Simulation summary

With DFT-r2SCAN, we obtain for Hf2Zr2C3O (R-3m) an energy above hull of 34 meV/atom, a cohesive energy of 7.75 eV/atom, a states at Fermi level of 0.30 per eV per atom, an unenhanced Sommerfeld coefficient of 5.68 mJ/(mol K²), a density of 9.75 g/cm³ and a formation energy with spin-orbit coupling of -1.521 eV/atom.
With DFT-r2SCAN, we obtain for NaBa3Tc2O9 (P-3m1) an energy above hull of 0.0 meV/atom, a cohesive energy of 5.41 eV/atom, a states at Fermi level of 0.22 per eV per atom, an unenhanced Sommerfeld coefficient of 7.8 mJ/(mol K²) and a density of 6.24 g/cm³.
Calculations on Sr3Ge2N2 (P21/m) with DFT-r2SCAN yield an energy above hull of 0.0 meV/atom, a cohesive energy of 4.06 eV/atom, a states at Fermi level of 0.15 per eV per atom, an unenhanced Sommerfeld coefficient of 2.52 mJ/(mol K²) and a density of 4.63 g/cm³.
Calculations on Sr2Cu4AuSb3 (P-4m2) with DFT-r2SCAN yield an energy above hull of 49 meV/atom, a cohesive energy of 3.53 eV/atom, a states at Fermi level of 0.26 per eV per atom, an unenhanced Sommerfeld coefficient of 6.2 mJ/(mol K²), a density of 7.64 g/cm³ and a formation energy with spin-orbit coupling of -0.507 eV/atom.
Calculations on Zr2TiV (Fm-3m) with DFT-r2SCAN yield an energy above hull of 0.0 meV/atom, a cohesive energy of 5.22 eV/atom, a states at Fermi level of 0.71 per eV per atom, an unenhanced Sommerfeld coefficient of 6.72 mJ/(mol K²) and a density of 5.80 g/cm³.
With DFT-r2SCAN, we obtain for HfCuGa5 (P4/mmm) an energy above hull of 84 meV/atom, a cohesive energy of 3.69 eV/atom, a states at Fermi level of 0.30 per eV per atom, an unenhanced Sommerfeld coefficient of 5.04 mJ/(mol K²), a density of 8.47 g/cm³ and a formation energy with spin-orbit coupling of -0.193 eV/atom.
With r²SCAN+rVV10, we obtain for Sr6Sb3O2 (I4/mmm) an energy above hull of 72 meV/atom, a cohesive energy of 4.21 eV/atom, a states at Fermi level of 0.50 per eV per atom, an unenhanced Sommerfeld coefficient of 13.1 mJ/(mol K²), a density of 4.68 g/cm³ and a formation energy with spin-orbit coupling of -1.873 eV/atom.
With DFT-r2SCAN, we obtain for Ir4SiP (P4/mmm) an energy above hull of 0.0 meV/atom, a cohesive energy of 6.62 eV/atom, a states at Fermi level of 0.59 per eV per atom, an unenhanced Sommerfeld coefficient of 8.34 mJ/(mol K²), a density of 15.85 g/cm³ and a formation energy with spin-orbit coupling of -0.495 eV/atom.